First-principles data

Compound	Space group	Case	Theory	Maximum atomic displacement in the host lattice [Å]
AlCsTe$_{3}$	P2$_{1}$/c	neutral Te self-interstitial, 40-atom host supercell	DFT (PBEsol)	0.762
VMo$_{2}$WSe$_{8}$	Pmm2	neutral W self-interstitial, 24-atom host supercell	rVV10	0.164